Computed values

At the r²SCAN level, the Ta-Co-Al-Bi compound Ta2Co2AlBi (I-42d, #122) shows a cell volume V (24 atoms) of 407.8 Å³ and a volume per atom of 16.99 Å³. According to r²SCAN, Be4B (beryllium boride) (I4/m, #87) has a cell volume V of 74.80 Å³ and a number of formula units Z of 2. According to MACE-MPA-0 (machine-learned potential), CoSnBiSb (cobalt tin bismuth antimonide) (Pm, #6) has a cell volume V of 235.2 Å³ and a number of formula units Z of 2. At the GGA-PBEsol level, BaIn4Sb2 (barium indium antimonide) (C2/m, #12) shows a cell volume V of 420.3 Å³ and a number of atoms in the cell of 14. According to r²SCAN, SnSr2O2Se2 (C2/m, #12) has a cell volume V (Z = 2) of 301.6 Å³. At the PET-OMat-S (machine-learned potential) level, InScB2O6 (R-3, #148) shows a cell volume V (hexagonal axes) of 317.6 Å³ and a number of formula units Z of 3. According to r²SCAN, the Co-Ta-Sn compound Co2TaSn (Fm-3m, #225) has a cell volume V of 232.5 Å³, a number of atoms in the cell of 16 and a volume per atom of 14.53 Å³. At the r²SCAN+rVV10 level, SrLaI4 (strontium lanthanum iodide) (C2/c, #15) shows a cell volume V (Z = 4) of 931.4 Å³. According to PET-OMAD-S (machine-learned potential), Ge3Si3N8 (Imm2) has a cell volume V of 254.9 Å³ and a number of atoms in the cell of 28. At the r²SCAN level, ScB12 (scandium boride) (Fm-3m, #225) shows a cell volume V (52 atoms) of 405.1 Å³. According to OFR2, the Ca-Cu-Bi compound CaCuBi (P4/nmm, #129) has a cell volume V of 142.1 Å³ and a number of atoms in the cell of 6. According to PBE+D3(BJ), WSnS2Se2 (P3m1, #156) has a cell volume V of 125.1 Å³ and a number of atoms in the cell of 6.